First-principles data

rVV10 gives WPtS3Se (space group Cm) a unit-cell volume of 245.1 Å³, a number of atoms in the cell of 12 and a volume per atom of 20.42 Å³.
optB86b-vdW predicts that FeCo2PdN (space group P4/mmm) has a unit cell volume of 54.39 Å³ and a number of atoms in the cell of 5.